Calculated properties

hexagonal Ti2CuAg3 (space group No. 187) by MS1 → cell volume V 95.05 Å³, number of formula units Z 1
TiNbCN (space group P4/mmm) by WC → unit cell volume (Z = 1) 41.42 Å³
CdZnO2 (space group Pna21) by DFT-HSE06 → unit cell volume 223.0 Å³, number of formula units Z 4
MnP-type PdSi by PET-MAD-S 1.6 (machine-learned potential) → cell volume 117.9 Å³, number of atoms in the cell 8
Ag2HgGeO4 (space group C2) by DFT-r2SCAN → cell volume (Z = 2) 236.6 Å³
Er2Ti2O7 pyrochlore by r2SCANh → unit-cell volume (Z = 8) 1001 Å³
monoclinic PtAgCu2 (space group No. 10) by DFT-PBEsol → cell volume 55.22 Å³, number of atoms in the cell 4
monoclinic Cr2P5O16 (space group No. 13) by DFT-r2SCAN → unit cell volume (Z = 2) 616.4 Å³